[r2SCAN+rVV10] Bi3CmS6 (P21/m): electrons per atom (filled shells, S 3p) = 4.7, band centre from the valence band top (filled shells, S 3p) = -2.37 eV
[DFT-r2SCAN] CoNiIr (Imm2): electrons per atom (filled shells, Co 3d) = 7.7, band centre from the Fermi level (filled shells, Co 3d) = -2.84 eV, electrons per atom (filled shells, Ni 3d) = 8.8, band centre from the Fermi level (filled shells, Ni 3d) = -2.17 eV, electrons per atom (filled shells, Ir 5d) = 8.0, band centre from the Fermi level (filled shells, Ir 5d) = -3.49 eV